Within r2SCAN, Mn$_2$Fe$_3$NiAs$_2$ (Amm2) (remark: the magnetic order is undecided) is found to have a net moment of 8.75 μB per formula unit.
Within PBEsol, Mo$_2$Rh$_3$Ni (P$\bar{6}$m2) (remark: doubtful) is found to have a net magnetic moment of 0.34 μB/formula unit.
Na$_3$NbO$_4$ (Pmn2$_1$) was studied in r²SCAN+U+rVV10, where its magnetic moment equals 0.00 μB/formula unit.
Within r²SCAN+U, Cs3CoO3(O2) (Imma) is found to have a magnetic moment per formula unit of 0.00 μB.